First-principles data

HgErRbCl6 in #149
functional: HSE06, on the structure from r2SCAN+rVV10, of the electrons alone, at long wavelengths
birefringence at the HSE06 level: 0.103
index of refraction calculated with HSE06: 1.655

ordered ZrSe1.5S1.5 in #6
functional: HSE06, on the structure from r2SCAN+rVV10, of the electrons alone, at long wavelengths
birefringence at the HSE06 level: 0.652
index of refraction calculated with HSE06: 2.718

Zn7Ba2F18 in #2
functional: HSE06, on the structure from r2SCAN, of the electrons alone, at long wavelengths
birefringence at the HSE06 level: 0.015
index of refraction calculated with HSE06: 1.530

KTaB2O6 in #148
functional: HSE06, on the structure from r2SCAN, of the electrons alone, at long wavelengths
birefringence at the HSE06 level: 0.237
index of refraction calculated with HSE06: 1.739